[PBEsol] RbCo3O6 (C2/m, no. 12), under biaxial strain of -2% in the (010) plane: first-shell O bond distance (max.) = 1.870 angstrom, strain along the (010) plane normal = 0.877 %